Simulation summary

| formula | symmetry | functional | result |
|---|---|---|---|
| CaCO3·6H2O | C2/c | r2SCAN+rVV10 | average Bader charge of Ca 1.67 e; average Bader charge of H 0.63 e; average Bader charge of C 2.36 e; average Bader charge of O -1.29 e |
| CaSe2O6 | P21/c | r²SCAN | average Bader charge of Ca 1.68 e; average Bader charge of Se 2.54 e; average Bader charge of O -1.13 e |
| orthorhombic LaPd4Al | #65 | r²SCAN | average Bader charge of La 1.64 e; average Bader charge of Pd -0.83 e; average Bader charge of Al 1.69 e |